Calculated properties

crystal	symmetry	method	unit cell volume (Z = 1) [Å³]
Nd4CuAl3O12	#2	r2SCAN meta-GGA	216.6